{"formula": "Ba2Pd4SnAs3", "sg": "P-4m2", "xc": "r2SCAN", "lightness (L*)": 75, "color coordinate a*": 4, "b* value": 32, "C*": 32}
{"formula": "YPd2In", "sg": "P63/mmc", "xc": "r2SCAN", "Drude plasma energy ħΩ_p [eV]": 5.17, "Fermi velocity vF (rms) [×10⁵ m/s]": 5.99, "product of electrical resistivity ρ and carrier mean free path λ [×10⁻¹⁶ Ω m²]": 11.7, "minimum plasma energy ħω_p [eV]": 4.08, "ωp,max [eV]": 5.64, "product of resistivity and electron mean free path along the most favourable axis [×10⁻¹⁶ Ω m²]": 10.1}
{"formula": "ScTiAg", "sg": "Cmcm", "xc": "r2SCAN", "absorption cross section per unit volume of a small sphere in water from 400 to 700 nm [μm²/μm³]": 18, "absorption cross section per unit volume of a small sphere in water from 700 to 1350 nm [μm²/μm³]": 5.1}
{"formula": "Sc4MgAg", "sg": "P4/mmm", "xc": "r2SCAN", "real part of the dielectric constant at a wavelength of 633 nm": -3.6, "ε2 at 633 nm": 19}
{"formula": "BaNbO2N", "sg": "Pmc21", "xc": "r2SCANh", "theoretical min. direct gap [eV]": 2.79, "mass density [g/cm^3]": 6.39}
{"formula": "Tl4WF6", "sg": "P4/mnc", "xc": "r2SCAN+U", "size of the spin moment per tungsten atom with spin-orbit interaction included [Bohr magnetons]": 1.47, "net spin magnetic moment including spin–orbit interaction [μB per formula unit]": 3.07}
{"formula": "In0.51Zn0.29Sn0.2O1.46 glass", "xc": "r2SCAN with HSE06's shift", "remark": "a learned potential made the glass", "refractive index (633 nm)": 2.113}
{"formula": "Cu3SbS4", "sg": "P-43m", "xc": "r2SCAN", "lightness (L*)": 58, "color coordinate a*": 5, "b* value": -1, "C*": 5}
{"formula": "Li5CmO5", "sg": "C2/m", "xc": "r2SCAN", "Cm 6d orbital occupancy per atom": 1.7, "centre of gravity of the filled curium 6d states with respect to the Fermi energy [eV]": -4.25, "Cm 5f orbital occupancy per atom": 6.8, "centre of gravity of the filled curium 5f states with respect to the Fermi energy [eV]": -2.65, "O 2p electron count per atom (filled states)": 5.0, "centroid of the occupied O 2p PDOS (EF = 0) [eV]": -3.18}
{"formula": "Tl2Au2P2Se6", "sg": "C2/m", "xc": "HSE06 with spin–orbit coupling", "undoped Seebeck coefficient α at 900 K (scattering rate ∝ DOS) [μV/K]": -772}
{"formula": "Co6Al19", "sg": "C2/m", "xc": "r2SCAN", "theoretical energy gap [eV]": 0.0}
{"formula": "ZnTe", "sg": "P42/mnm", "xc": "G0W0 from HSE06", "min. Eg^dir (G0W0, HSE06 start) [eV]": 2.89, "Eg^dir − Eg (HSE06+G0W0) [eV]": 0.00, "measured": "ZnTe (zinc blende, F-43m): band gap = 2.25 eV"}
{"formula": "LiRh2Si2", "sg": "P4/mbm", "xc": "r2SCAN", "ΔEf [eV per atom]": -0.8}
{"formula": "BaPt2Al9", "sg": "I41/amd", "xc": "r2SCAN", "hyperbolic spectral bandwidth Δ(ħω) [eV]": 0.00, "mean imaginary dielectric constant ε₂ due to interband transitions at wavelengths of 800 to 2500 nm": 54}
{"formula": "Ta2V4Si3C3", "sg": "C2/c", "xc": "r2SCAN", "lightness (L*)": 74, "color coordinate a*": 0.00, "b* value": 2, "C*": 3}
{"formula": "PtSi", "sg": "Cmcm", "xc": "PBEsol with spin–orbit coupling", "highest phonon energy ħω_max [meV]": 55}